Calculated properties

PBE run on orthorhombic CeRhSb (Pnma) finished: total magnetic moment per formula unit = 0.00 μB
vdW-DF run on tetragonal HfCo2Al (I4/mmm) (remark: another spin order may be lower) finished: magnetic moment = 0.98 μB per formula unit
r²SCAN run on cubic AgTcO3 (Pm-3m) finished: M_tot = 0.00 μB per formula unit
r2SCAN+rVV10 run on Cs6Zn2O5 (Cm) finished: M_tot = 0.00 μB per formula unit
r2SCAN+rVV10 run on trigonal Hf2NBr2 (P-3m1) finished: M_tot = 0.00 μB per formula unit
r²SCAN run on cubic MnCo (Pm-3m) finished: magnetic moment = 4.05 μB/formula unit
r2SCAN+rVV10 run on rhombohedral Ge2I3Br (R-3m) finished: total spin moment = 0.00 μB/formula unit
PBEsol run on cubic Mn2CoPb (F-43m) (remark: another spin order may be lower) finished: M_tot = 7.16 μB per formula unit
r²SCAN run on tetragonal MnPd3Zn4 (P4/mmm) (remark: other calculations of this phase find no net moment) finished: net magnetic moment = 3.23 μB per formula unit
r2SCAN+U run on rhombohedral CrMoF6 (R-3) finished: magnetic moment = 0.00 μB/formula unit
r2SCAN+rVV10 run on monoclinic K2Be3SiAs4 (Cm) finished: total magnetic moment = 0.00 μB per formula unit
r²SCAN run on rhombohedral Na6WO6 (R-3) finished: magnetic moment = 0.00 μB/formula unit
v2-sregTM run on rhombohedral Zr2VRe (R-3m) finished: magnetic moment = 0.00 μB per formula unit
r²SCAN run on orthorhombic TaPdSi (Pnma) finished: total magnetic moment = 0.00 μB/formula unit
PBEsol run on cubic VMoRuGa (F-43m) finished: total spin moment per formula unit = 0.00 μB
PBE run on tetragonal Ag2GaBS4 (I-4) finished: total magnetic moment = 0.00 μB per formula unit